First-principles data

[r2SCAN+U shifted to the HSE06 gap] CaMn3O12Sr3Ti (Pma2, No. 28): refractive index at 589 nm for light polarized along a = 2.87, RI at 589 nm (along b) = 2.81, refractive index for 589 nm light polarised parallel to the c-axis = 2.76
[r2SCAN shifted to the HSE06 gap] Ba3LaNp2O9 (Cm, No. 8): RI at 589 nm (along b) = 2.05, refractive index at 589 nm in a direction 41° from the a axis = 2.05, RI at 589 nm (41° from the c axis) = 2.13
[r2SCAN shifted to the HSE06 gap] Ag4F6Zn (P4/mnc, No. 128): no(589 nm) = 1.82, refractive index for 589 nm light polarised parallel to the c-axis = 1.79
[r2SCAN+rVV10 shifted to the HSE06 gap] Bi2ClGaSe4 (C2/m, No. 12): refractive index (589 nm, nearly ⊥ ab plane) = 3.73, refractive index at 589 nm in a direction 4° from the a axis = 4.25, RI at 589 nm (along b) = 4.27
[r2SCAN+rVV10 shifted to the HSE06 gap] C10H20CdN10O10 (P-1, No. 2): refractive index at 589 nm in a direction 7° from the a axis = 1.48, real part of the refractive index at 589 nm with the electric field 23° off the b axis = 1.82, RI at 589 nm (32° from the c axis) = 1.86
[r2SCAN+rVV10 shifted to the HSE06 gap] C16H16 (P-4n2): no(589 nm) = 1.79, refractive index for 589 nm light polarised parallel to the c-axis = 2.04
[r2SCAN shifted to the HSE06 gap + SOC] BaBiCaI (R-3m, No. 166): no(589 nm) = 3.17, refractive index for 589 nm light polarised parallel to the c-axis = 2.84
[r2SCAN+rVV10 shifted to the HSE06 gap] SrCaMgSbP (Cmc21): refractive index at 589 nm for light polarized along a = 3.23, RI at 589 nm (along b) = 3.60, refractive index for 589 nm light polarised parallel to the c-axis = 3.60
[r2SCAN shifted to the HSE06 gap] MnN4WZn2 (I-42m, No. 121): no(589 nm) = 2.77, refractive index for 589 nm light polarised parallel to the c-axis = 2.66
[r2SCAN+rVV10 shifted to the HSE06 gap] Tl2InPaS4 (P2/m): refractive index (589 nm, nearly ⊥ ab plane) = 3.06, RI at 589 nm (along b) = 3.19, refractive index at 589 nm in a direction 5° from the a axis = 3.68
[r2SCAN+U+rVV10 shifted to the HSE06 gap] Br4KTi (P-1, No. 2): refractive index at 589 nm in a direction 22° from the a axis = 1.86, refractive index for 589 nm light polarised parallel to the c-axis = 1.96, real part of the refractive index at 589 nm with the electric field 31° off the b axis = 2.07
[r2SCAN shifted to the HSE06 gap] Li3S6Sr2U (C2/m, No. 12): refractive index (589 nm, nearly ⊥ ab plane) = 2.25, refractive index at 589 nm in a direction 8° from the a axis = 2.26, RI at 589 nm (along b) = 2.27